{"compound": "monoclinic potassium indium chloride KIn3Cl4", "space_group": "P2/c, monoclinic", "method": "r2SCAN+rVV10", "DOS-weighted average of E − E_VBM over occupied Cl 3p states [eV]": -3.20}
{"compound": "monoclinic zinc indium chloride ZnIn2Cl4", "space_group": "P2_1/m, monoclinic", "method": "r2SCAN+rVV10", "DOS-weighted average of E − E_VBM over occupied Cl 3p states [eV]": -2.71}
{"compound": "cubic silver bismuth sulfide AgBi5S8", "space_group": "F-43m, cubic", "method": "r2SCAN+rVV10", "DOS-weighted average of E − E_VBM over occupied S 3p states [eV]": -2.29}
{"compound": "orthorhombic K2LiLuBi2 intermetallic", "space_group": "Ibam, orthorhombic", "method": "r2SCAN+rVV10", "DOS-weighted average of E − E_VBM over occupied Bi 6s states [eV]": -9.90, "electron occupation of the 6p subshell per bismuth atom": 4.3, "DOS-weighted average of E − E_VBM over occupied Bi 6p states [eV]": -1.28}
{"compound": "monoclinic lanthanum silver selenide LaAgSe2", "space_group": "Cc, monoclinic", "method": "r2SCAN+rVV10", "DOS-weighted average of E − E_VBM over occupied Se 4p states [eV]": -2.37}
{"compound": "rhombohedral lead manganese bromide PbMn3Br8", "space_group": "R-3m, rhombohedral", "method": "r2SCAN+U+rVV10", "DOS-weighted average of E − E_VBM over occupied Br 4p states [eV]": -2.26}
{"compound": "rhombohedral yttrium silver titanium selenide Y3Ag3TiSe8", "space_group": "R-3m, rhombohedral", "method": "r2SCAN+rVV10", "DOS-weighted average of E − E_VBM over occupied Se 4p states [eV]": -2.61}
{"compound": "orthorhombic MnS4Sb2", "method": "DFT-r2SCAN", "DOS-weighted average of E − E_VBM over occupied S 3p states [eV]": -3.14}
{"compound": "Na2CrSbTe4", "space_group": "P2/m", "method": "r2SCAN+rVV10", "DOS-weighted average of E − E_VBM over occupied Te 5s states [eV]": -11.12, "electron occupation of the 5p subshell per tellurium atom": 4.7, "DOS-weighted average of E − E_VBM over occupied Te 5p states [eV]": -2.59}
{"compound": "triclinic Al2HgSTe3", "space_group": "P1, triclinic", "method": "r2SCAN+rVV10", "DOS-weighted average of E − E_VBM over occupied Te 5p states [eV]": -2.03, "electron occupation of the 3p subshell per sulfur atom": 4.8, "DOS-weighted average of E − E_VBM over occupied S 3p states [eV]": -2.93}
{"compound": "orthorhombic strontium cerium zinc sulfide Sr2CeZnS5", "space_group": "Cmc2_1, orthorhombic", "method": "DFT-r2SCAN", "DOS-weighted average of E − E_VBM over occupied S 3p states [eV]": -1.70}
{"compound": "orthorhombic Ba3GeSe5", "space_group": "Pnma, orthorhombic", "method": "r2SCAN+rVV10", "DOS-weighted average of E − E_VBM over occupied Se 4p states [eV]": -1.87}